{"formula": "BaSrAs4", "sg": "No. 6", "case": "evaluated at temperature T = 600 K", "xc": "r²SCAN+rVV10", "median speed of the phonons responsible for heat conduction along the hardest heat-flow direction [km/s]": 1.3, "median heat-carrier lifetime in the least thermally conductive direction [ps]": 6.0}
{"formula": "InTe", "sg": "No. 160", "case": "evaluated at temperature T = 600 K", "xc": "r²SCAN+rVV10", "median phonon group velocity (heat-carrying modes, κ_max direction) [km/s]": 1.2, "median phonon lifetime (heat-carrying modes, κ_max direction) [ps]": 25}
{"formula": "NbSe3", "sg": "P21/m", "case": "at 600 K", "xc": "r²SCAN+rVV10", "median phonon group velocity (heat-carrying modes, κ_max direction) [km/s]": 1.7, "median phonon lifetime (heat-carrying modes, κ_max direction) [ps]": 7.0}
{"formula": "GaS", "sg": "No. 12", "case": "evaluated at temperature T = 600 K", "xc": "r²SCAN+rVV10", "median speed of the phonons responsible for heat conduction along the hardest heat-flow direction [km/s]": 1.0, "median heat-carrier lifetime in the least thermally conductive direction [ps]": 19}
{"formula": "CrB-type YGe", "case": "evaluated at temperature T = 600 K", "xc": "r2SCAN", "median phonon group velocity (heat-carrying modes, κ_max direction) [km/s]": 1.9, "median phonon lifetime (heat-carrying modes, κ_max direction) [ps]": 6.2}
{"formula": "Al2Te2Se", "sg": "Imm2", "case": "at 600 K", "xc": "r²SCAN+rVV10", "median speed of the phonons responsible for heat conduction along the hardest heat-flow direction [km/s]": 1.2, "median heat-carrier lifetime in the least thermally conductive direction [ps]": 16}
{"formula": "InGaS3", "sg": "No. 36", "case": "evaluated at temperature T = 600 K", "xc": "r²SCAN+rVV10", "median speed of the phonons responsible for heat conduction along the hardest heat-flow direction [km/s]": 1.6, "median heat-carrier lifetime in the least thermally conductive direction [ps]": 42}
{"formula": "V(CO3)2", "sg": "No. 14", "case": "evaluated at temperature T = 300 K", "xc": "r²SCAN+U", "median speed of the phonons responsible for heat conduction along the hardest heat-flow direction [km/s]": 1.7, "median heat-carrier lifetime in the least thermally conductive direction [ps]": 4.1}
{"formula": "KBiO2", "sg": "C2/c", "case": "at 300 K", "xc": "r2SCAN", "median speed of the phonons responsible for heat conduction along the hardest heat-flow direction [km/s]": 1.1, "median heat-carrier lifetime in the least thermally conductive direction [ps]": 19}
{"formula": "NiS2O6F2", "sg": "No. 147", "case": "evaluated at temperature T = 300 K", "xc": "r²SCAN+U+rVV10", "median speed of the phonons responsible for heat conduction along the hardest heat-flow direction [km/s]": 1.3}
{"formula": "Sr3Pt2O6", "sg": "No. 15", "case": "evaluated at temperature T = 300 K", "xc": "r2SCAN", "median speed of the phonons responsible for heat conduction along the hardest heat-flow direction [km/s]": 1.7, "median heat-carrier lifetime in the least thermally conductive direction [ps]": 14}
{"formula": "LaAgOTe", "sg": "No. 129", "case": "evaluated at temperature T = 300 K", "xc": "r2SCAN", "median phonon group velocity (heat-carrying modes, κ_max direction) [km/s]": 1.6, "median phonon lifetime (heat-carrying modes, κ_max direction) [ps]": 1.2}
{"formula": "Cs2Ga2As2O", "sg": "No. 12", "case": "evaluated at temperature T = 300 K", "xc": "r²SCAN+rVV10", "median phonon group velocity (heat-carrying modes, κ_max direction) [km/s]": 1.5, "median phonon lifetime (heat-carrying modes, κ_max direction) [ps]": 14}
{"formula": "Y2HfO5", "sg": "Pnma", "case": "at 300 K", "xc": "r2SCAN", "median speed of the phonons responsible for heat conduction along the hardest heat-flow direction [km/s]": 2.2, "median heat-carrier lifetime in the least thermally conductive direction [ps]": 22}
{"formula": "La2Hf2O5Te2", "sg": "I4/mmm", "case": "at 600 K", "xc": "r²SCAN+rVV10", "median phonon group velocity (heat-carrying modes, κ_max direction) [km/s]": 1.9, "median phonon lifetime (heat-carrying modes, κ_max direction) [ps]": 7.5}
{"formula": "Co3MnO8", "sg": "No. 166", "case": "evaluated at temperature T = 300 K", "xc": "r²SCAN+U+rVV10", "median speed of the phonons responsible for heat conduction along the hardest heat-flow direction [km/s]": 1.4, "median heat-carrier lifetime in the least thermally conductive direction [ps]": 28}
{"formula": "KZn2(BO3)Br2", "sg": "No. 155", "case": "evaluated at temperature T = 300 K", "xc": "r2SCAN", "median velocity of the phonons responsible for heat conduction [km/s]": 1.6}
{"formula": "InGaSeS", "sg": "P-3m1", "case": "at 300 K", "xc": "r²SCAN+rVV10", "median speed of the phonons responsible for heat conduction along the hardest heat-flow direction [km/s]": 1.1, "median heat-carrier lifetime in the least thermally conductive direction [ps]": 84}
{"formula": "Sr2MnS3", "sg": "No. 62", "case": "evaluated at temperature T = 300 K", "xc": "r2SCAN", "median speed of the phonons responsible for heat conduction along the hardest heat-flow direction [km/s]": 2.0, "median heat-carrier lifetime in the least thermally conductive direction [ps]": 11}
{"formula": "CsSnSe2S", "sg": "P-1", "case": "at 300 K", "xc": "r²SCAN+rVV10", "median speed of the phonons responsible for heat conduction along the hardest heat-flow direction [km/s]": 0.89, "median heat-carrier lifetime in the least thermally conductive direction [ps]": 13}
{"formula": "Ba2Cu3O5", "sg": "No. 65", "case": "evaluated at temperature T = 600 K", "xc": "r2SCAN", "median speed of the phonons responsible for heat conduction along the hardest heat-flow direction [km/s]": 1.7, "median heat-carrier lifetime in the least thermally conductive direction [ps]": 3.1}
{"formula": "Ti(SO3)2", "sg": "No. 14", "case": "evaluated at temperature T = 300 K", "xc": "r²SCAN+U", "median phonon group velocity (heat-carrying modes, κ_max direction) [km/s]": 2.1}
{"formula": "Nb3S4", "sg": "No. 176", "case": "evaluated at temperature T = 600 K", "xc": "r2SCAN", "median phonon group velocity (heat-carrying modes, κ_max direction) [km/s]": 2.2, "median phonon lifetime (heat-carrying modes, κ_max direction) [ps]": 5.6}
{"formula": "MgAl2S4", "sg": "R-3m", "case": "at 300 K", "xc": "r²SCAN+rVV10", "median speed of the phonons responsible for heat conduction along the hardest heat-flow direction [km/s]": 2.3, "median heat-carrier lifetime in the least thermally conductive direction [ps]": 280}
{"formula": "YbClF", "sg": "No. 129", "case": "evaluated at temperature T = 600 K", "xc": "r2SCAN", "median phonon group velocity (heat-carrying modes, κ_max direction) [km/s]": 1.6, "median phonon lifetime (heat-carrying modes, κ_max direction) [ps]": 2.2}
{"formula": "Se2F", "sg": "No. 1", "case": "evaluated at temperature T = 300 K", "xc": "r²SCAN+rVV10", "median phonon group velocity (heat-carrying modes, κ_max direction) [km/s]": 1.3, "median phonon lifetime (heat-carrying modes, κ_max direction) [ps]": 2.6}
{"formula": "CsFe2S3", "sg": "No. 63", "case": "evaluated at temperature T = 600 K", "xc": "r²SCAN+rVV10", "median speed of the phonons responsible for heat conduction along the hardest heat-flow direction [km/s]": 1.2, "median heat-carrier lifetime in the least thermally conductive direction [ps]": 7.1}
{"formula": "CdI2-type TiCl2", "case": "evaluated at temperature T = 300 K", "xc": "r²SCAN+U+rVV10", "median phonon group velocity (heat-carrying modes, κ_max direction) [km/s]": 2.2, "median phonon lifetime (heat-carrying modes, κ_max direction) [ps]": 8.9}
{"formula": "RbErO2", "sg": "No. 166", "case": "evaluated at temperature T = 300 K", "xc": "r2SCAN", "median speed of the phonons responsible for heat conduction along the hardest heat-flow direction [km/s]": 1.6, "median heat-carrier lifetime in the least thermally conductive direction [ps]": 12}
{"formula": "LaYSe3", "sg": "No. 62", "case": "evaluated at temperature T = 300 K", "xc": "r²SCAN+rVV10", "median phonon group velocity (heat-carrying modes, κ_max direction) [km/s]": 1.8, "median phonon lifetime (heat-carrying modes, κ_max direction) [ps]": 5.9}
{"formula": "HgAs2O6", "sg": "No. 162", "case": "evaluated at temperature T = 600 K", "xc": "r2SCAN", "median speed of the phonons responsible for heat conduction along the hardest heat-flow direction [km/s]": 1.8, "median heat-carrier lifetime in the least thermally conductive direction [ps]": 4.0}
{"formula": "NdYbS3", "sg": "Cmcm", "case": "at 600 K", "xc": "r2SCAN", "median phonon group velocity (heat-carrying modes, κ_max direction) [km/s]": 1.7, "median phonon lifetime (heat-carrying modes, κ_max direction) [ps]": 3.5}